First-principles data

Electron transport in BiI$_3$ [P$\bar{3}$1m] was studied in HSE06+SOC, where its S (300 K, doping 1e+18 cm⁻³) equals -362 uV/K, its S (300 K, doping 1e+19 cm⁻³) equals -178 uV/K, its S (300 K, doping 1e+20 cm⁻³) equals -57 uV/K and its S (300 K, doping 1e+21 cm⁻³) equals -29 uV/K.

Within r²SCAN+SOC, p-type conduction in Sr$_4$Bi$_2$S [Cmce] (remark: The undoped crystal's own electrons and holes change the coefficient by 10 μV/K or more up to 10¹⁸ per cm³ at 900 K, and the second set's often at heavier doping and lower temperature too. Those values hang on the gap, and on giving electrons and holes the same relaxation time. r2SCAN usually makes a gap too narrow. HSE06 gives these bands a gap of 0.62 eV) is found to have a S (300 K, doping 1e+18 cm⁻³) of 362 uV/K, a S (300 K, doping 1e+19 cm⁻³) of 186 uV/K, a S (300 K, doping 1e+20 cm⁻³) of 85 uV/K and a S (300 K, doping 1e+21 cm⁻³) of 32 uV/K.

Electron transport in BaPdAs$_2$ [Cmcm] was studied in r²SCAN+SOC (remark: The undoped crystal's own electrons and holes change the coefficient by 10 μV/K or more up to 10²¹ per cm³ at 300 K, up to 10²¹ at 600 K and up to 10²¹ at 900 K, and the second set's often at heavier doping and lower temperature too. Those values, of which some even have their sign reversed, hang on the overlap, and on giving electrons and holes the same relaxation time. r2SCAN can close a real gap), where its S (300 K, doping 1e+21 cm⁻³) equals -1 uV/K.

Within HSE06+SOC, electron transport in MgZn$_2$WN$_4$ [I$\bar{4}$2m] is found to have a S (300 K, doping 1e+18 cm⁻³) of -464 uV/K, a S (300 K, doping 1e+19 cm⁻³) of -270 uV/K, a S (300 K, doping 1e+20 cm⁻³) of -106 uV/K and a S (300 K, doping 1e+21 cm⁻³) of -45 uV/K.

Within r²SCAN+SOC, electrons in YNiSb [F-43m] (remark: The undoped crystal's own electrons and holes change the coefficient by 10 μV/K or more up to 10¹⁹ per cm³ at 600 K and up to 10²⁰ at 900 K, and the second set's often at heavier doping and lower temperature too. Those values, of which some even have their sign reversed, hang on the gap, and on giving electrons and holes the same relaxation time. HSE06 gives these bands a gap of 0.39 eV) is found to have a S (300 K, doping 1e+18 cm⁻³) of -611 uV/K, a S (300 K, doping 1e+19 cm⁻³) of -417 uV/K, a S (300 K, doping 1e+20 cm⁻³) of -222 uV/K and a S (300 K, doping 1e+21 cm⁻³) of -63 uV/K.

Within HSE06+SOC, electron transport in Ba$_2$Sr$_2$P$_2$O [I4/mmm] is found to have a S (300 K, doping 1e+18 cm⁻³) of -355 uV/K, a S (300 K, doping 1e+19 cm⁻³) of -171 uV/K and a S (300 K, doping 1e+20 cm⁻³) of -51 uV/K.

Electron transport in ordered GeTe$_{0.75}$S$_{0.25}$ [P2/c] was studied in r²SCAN+SOC (remark: The undoped crystal's own electrons and holes change the coefficient by 10 μV/K or more up to 10¹⁹ per cm³ at 600 K and up to 10²⁰ at 900 K, and the second set's often at heavier doping and lower temperature too. Those values, of which some even have their sign reversed, hang on the gap, and on giving electrons and holes the same relaxation time. r2SCAN usually makes a gap too narrow. HSE06 gives these bands a gap of 0.65 eV), where its S (300 K, doping 1e+18 cm⁻³) equals -472 uV/K, its S (300 K, doping 1e+19 cm⁻³) equals -289 uV/K, its S (300 K, doping 1e+20 cm⁻³) equals -143 uV/K and its S (300 K, doping 1e+21 cm⁻³) equals -64 uV/K.

Within r²SCAN+SOC, electron transport in Lu$_2$Si$_2$O$_7$ [P4$_3$2$_1$2] is found to have a S (300 K, doping 1e+18 cm⁻³) of -400 uV/K, a S (300 K, doping 1e+19 cm⁻³) of -210 uV/K, a S (300 K, doping 1e+20 cm⁻³) of -66 uV/K and a S (300 K, doping 1e+21 cm⁻³) of -18 uV/K.